First-principles data

We ran r²SCANh on MgZnIn4Ge2N8 [Pc] and found that its high-frequency dielectric constant ε_∞ is 5.82, its lowest Γ-point optical vibrational wavenumber is 97 cm⁻¹ and its maximum zone-center phonon frequency with LO-TO splitting is 759 cm⁻¹. When orthorhombic PbSn3Te4 [Cmmm] is calculated with r²SCAN + spin-orbit coupling (remark: The undoped crystal's own electrons and holes change the coefficient by 10 μV/K or more up to 10¹⁸ per cm³ at 300 K, up to 10¹⁹ at 600 K and up to 10²⁰ at 900 K, and the second set's often at heavier doping and lower temperature too. Those values hang on the gap, and on giving electrons and holes the same relaxation time. r2SCAN usually makes a gap too narrow. HSE06 gives these bands a gap of 0.05 eV), the a-axis electrical conductivity per relaxation time σ/τ of the undoped material at 600 K is 3.2 ×10¹⁸ per Ω m s, the a-axis electrical conductivity per relaxation time σ/τ of the undoped material at 900 K is 7.7 ×10¹⁸ per Ω m s, the undoped electrical conductivity over relaxation time along the b axis at 300 K is 0.90 ×10¹⁸ per Ω m s, the undoped electrical conductivity over relaxation time along the b axis at 600 K is 2.8 ×10¹⁸ per Ω m s and the undoped electrical conductivity over relaxation time along the b axis at 900 K is 6.7 ×10¹⁸ per Ω m s. We ran r2SCAN on tetragonal BaRhBN [P4/nmm] and found that its plasma frequency ω_p is 3.90 eV, its Fermi velocity v_F (rms) is 3.95 ×10⁵ m/s, its product of resistivity and mean free path is 16.2 ×10⁻¹⁶ Ω m², its ħω_p,min is 0.73 eV, its maximum Drude plasma frequency is 4.75 eV and its ρ_0λ along the best axis is 10.9 ×10⁻¹⁶ Ω m². When cubic YMgIrPd [F-43m] is calculated with r2SCAN, the interband ε_2 at 3 eV is 6.4 and the interband ε_2 at 5 eV is 6.8. We ran r2SCAN on monoclinic AuSbAs2 [C2/m] (remark: metallic, and in good metals electrons carry most of the heat) and found that its bulk/shear modulus ratio is 2.06, its longitudinal elastic wave velocity (v_l) is 3.72 km/s, its transverse acoustic velocity is 2.02 km/s, its Debye velocity is 2.26 km/s, its θ_Debye is 238 K and its minimum lattice thermal conductivity κ_min is 0.54 W/m·K. When tetragonal Fe3Au2 [I4/mmm] is calculated with r2SCAN, the net spin magnetisation including spin-orbit coupling is 9.08 μB per formula unit. When MoO2Br2 [Cc] is calculated with HSE06, the theoretical VBM–CBM gap is 2.2 eV. We ran the learned potential PET-MAD, at its own relaxed structure and not DFT's on monoclinic SrZr2O5 [C2/m] and found that its MLIP-relaxed volume is 14.76 Å3/atom, its MLIP formation energy (MLIP-relaxed structures) is -3.562 eV per atom and its MLIP energy above competing phases (MLIP-relaxed structures) is 105 meV atom⁻¹. When orthorhombic PtRhB2 [F222] is calculated with MS-B86bl, the density of states N(E) averaged over approximately E_F ± 0.4 eV is 0.486 states/eV per atom. We ran PET-MAD-S 1.6 (machine-learned potential) on tetragonal KAlSe2 [I4/mcm] (remark: without LO-TO splitting) and found that its maximum zone-center phonon frequency (no LO-TO splitting) is 417 cm⁻¹. When AgHfTeO6 [C2/c] is calculated with HSE06, the highest Ag on-site moment magnitude within atom-centered spheres is 0.55 μB. When tetragonal Ta6WRh [I4/mmm] is calculated with r2SCAN, the absorption cross section per particle volume (C_abs/V) for a small sphere immersed in water, 400 to 700 nm is 12 μm²/μm³ and the absorption cross section per particle volume (C_abs/V) for a small sphere immersed in water, 700 to 1350 nm is 3.7 μm²/μm³.